compound	space group	theory	remark	result
Y3Sc2GaN6	P2/m	PBEsol	-	unit cell volume 152.8 Å³; number of formula units Z 1
titanium molybdenum rhenium sulfide TiMoReS6	No. 8	r2SCAN+D3(BJ)	-	unit cell volume 322.3 Å³; number of formula units Z 2
magnesium silver chloride MgAgCl3	No. 148	r2SCAN+D3(BJ)-ATM	-	unit cell volume (hexagonal axes, 30 atoms) 659.0 Å³
Ba3SrTaNbO9	No. 156	r2SCAN+D3(BJ)	-	unit cell volume (15 atoms) 231.3 Å³
wurtzite BeSe	P63mc	PET-MAD-S 1.6+D3(BJ) (machine-learned potential)	-	unit cell volume (Z = 2) 67.81 Å³
BaZnIn intermetallic	No. 12	PET-OMat-S (machine-learned potential)	doubtful: it relaxed to a cell whose proportions differ from the given one's by over 8%	unit cell volume (12 atoms) 368.3 Å³
cobalt nickel tungsten antimonide CoNiW2Sb4	No. 164	r2SCAN+rVV10	-	unit cell volume (Z = 1) 146.4 Å³; volume per atom 18.30 Å³
indium aluminum antimonide InAlSb2	No. 115	r2SCAN	-	unit cell volume 128.9 Å³; number of formula units Z 1; volume per atom 32.21 Å³